DFT results

- Zn2GaAl (space group R3m): r2SCAN+rVV10, from the Fermi surface average plasma frequency ωp 9.95 eV